With DFT (r2SCAN), we obtain for tetragonal NbTiSi2Sb2 (P4mm, No. 99) an optical reflectivity R at 450 nm of 55 %, an optical reflectivity R at 550 nm of 52 %, an optical reflectivity R at 633 nm of 48 % and an optical reflectivity R at 650 nm of 48 %.